We ran r2SCAN on AlCuY₂ (P4/mmm, No. 123) and found that its volume of the conventional unit cell is 88.85 Å³ and its number of formula units Z is 1. We ran PET-OMat-S (machine-learned potential) on Sc₂TeSe (P4/mmm, No. 123) and found that its cell volume V (4 atoms) is 93.19 Å³ and its volume per atom is 23.30 Å³. We ran SevenNet-0 (machine-learned potential) on Pb₃Se₄ (Pbam, No. 55) and found that its unit cell volume is 441.3 Å³ and its number of atoms in the cell is 14. We ran PBEsol on NiCo₂Ru₃ (Cmmm, No. 65) and found that its unit-cell volume is 141.8 Å³ and its number of formula units Z is 2.